First-principles data

With r²SCAN+U, we obtain for the (110) surface plane of triclinic Cu₂Ti₃O₇ (P1̄) (on: cation) an adsorption energy of CO on a metal or metalloid ion of -1.03 eV, an adsorption energy of H2O on a metal or metalloid ion of -0.96 eV and an adsorption energy of CO on a metal or metalloid ion less that of H2O of -0.08 eV.